Computed values

DFT (r2SCAN) predicts that the (001) surface of CoGe [Pnma, No. 62] (12.1 Å thick film) has an E<sub>vac</sub> − E<sub>F</sub> of 4.62 eV.

DFT (r2SCAN) predicts that the (20-1) surface of Ti<sub>5</sub>TaC<sub>5</sub> [C2/m, No. 12] (top layer Ti<sub>3</sub>C<sub>2</sub>, then Ti) has an E<sub>vac</sub> − E<sub>F</sub> of 3.88 eV.

DFT (r2SCAN) gives the (0001) surface of Co<sub>2</sub>Ni<sub>7</sub> [P-31m, No. 162] (top layer 3 Ni, then Co<sub>2</sub>Ni) an E<sub>vac</sub> − E<sub>F</sub> of 4.85 eV.

r²SCAN+rVV10 gives the (100) surface of La<sub>3</sub>Sb<sub>2</sub>O [Pnma, No. 62] an E<sub>vac</sub> − E<sub>F</sub> of 3.48 eV.

DFT (PBEsol) predicts that the (111) surface of atokite (Pd<sub>3</sub>Sn) has an E<sub>vac</sub> − E<sub>F</sub> of 4.78 eV.

DFT (r2SCAN) predicts that the (001) surface of TiMoN<sub>2</sub> [P4/mmm, No. 123] (top layer TiN, then MoN) has an E<sub>vac</sub> − E<sub>F</sub> of 3.34 eV.

DFT (r2SCAN) gives the (110) surface of ZrSb [P2<sub>1</sub>3, No. 198] an E<sub>vac</sub> − E<sub>F</sub> of 4.49 eV.

DFT (r2SCAN) predicts that the (0001) surface of CeMg<sub>2</sub>Ni<sub>9</sub> [R-3m, No. 166] (top layer Ni, then Mg) has an E<sub>vac</sub> − E<sub>F</sub> of 3.61 eV.

DFT (r2SCAN) gives the (101) surface of anti-ThCr2Si2-type Gd<sub>2</sub>BiO<sub>2</sub> (top layer Gd, then O) an E<sub>vac</sub> − E<sub>F</sub> of 2.04 eV.

DFT (PBEsol) predicts that the (101) surface of LiY<sub>6</sub>Ni<sub>2</sub> [Immm, No. 71] (nonmagnetic calculation) has an E<sub>vac</sub> − E<sub>F</sub> of 3.25 eV.

HSE12s gives the (0001) surface of La<sub>2</sub>Pd<sub>6</sub>B [P-3m1, No. 164] (21.2 Å thick film) an E<sub>vac</sub> − E<sub>F</sub> of 3.80 eV.

DFT (r2SCAN) predicts that the (011) surface of YCu<sub>2</sub> [Imma, No. 74] has an E<sub>vac</sub> − E<sub>F</sub> of 3.02 eV.

DFT (r2SCAN) predicts that the (103) surface of LuGa<sub>2</sub> [Imma, No. 74] (top layer Lu, then 2 Ga) has an E<sub>vac</sub> − E<sub>F</sub> of 4.06 eV.

DFT (r2SCAN) gives the (111) surface of B2 YbRh (top layer a half-occupied layer of Rh, then Yb) an E<sub>vac</sub> − E<sub>F</sub> of 3.42 eV.

DFT (PBEsol) gives the (100) surface of FrK<sub>2</sub>As [Fm-3m, No. 225] an E<sub>vac</sub> − E<sub>F</sub> of 1.69 eV.

DFT (r2SCAN) gives the (100) surface of Zr<sub>2</sub>Se [Pnnm, No. 58] (top layer Se, then Zr) an E<sub>vac</sub> − E<sub>F</sub> of 3.83 eV.

DFT (LDA) gives a 2D form of WReSeS<sub>3</sub> (uniaxially strained by +1% along a shortest lattice vector) (remark: doubtful) an E<sub>vac</sub> − E<sub>F</sub> of 4.32 eV.

DFT (r2SCAN) gives the (10-12) surface of U<sub>2</sub>Ir<sub>3</sub>Zn [P6<sub>3</sub>/mmc, No. 194] an E<sub>vac</sub> − E<sub>F</sub> of 3.17 eV.

r²SCAN+rVV10 predicts that the (100) surface of La<sub>3</sub>Te<sub>4</sub> [I-43d, No. 220] (top layer a half-occupied layer of Te, then 2 La) has an E<sub>vac</sub> − E<sub>F</sub> of 2.93 eV.

DFT (r2SCAN) gives the (0001) surface of HgSb<sub>2</sub> [P-3m1, No. 164] an E<sub>vac</sub> − E<sub>F</sub> of 4.12 eV.

DFT (r2SCAN) predicts that the (103) surface of Ba<sub>4</sub>Bi<sub>3</sub>O<sub>10</sub> [I4/mmm, No. 139] (top layer O, then Ba) has an E<sub>vac</sub> − E<sub>F</sub> of 3.37 eV.

vdW-DF-C09 predicts that the (010) surface of LaPd2Sn2 [C2/m] (10.2 Å film) has an E<sub>vac</sub> − E<sub>F</sub> of 3.83 eV.

r²SCAN+rVV10 predicts that the (100) surface of PtAu<sub>2</sub>Sn<sub>4</sub> [C2/m, No. 12] has an E<sub>vac</sub> − E<sub>F</sub> of 4.46 eV.

DFT (r2SCAN) gives the (100) surface of Ho<sub>3</sub>Fe<sub>2</sub>Ge<sub>4</sub> [C2/m, No. 12] an E<sub>vac</sub> − E<sub>F</sub> of 2.98 eV.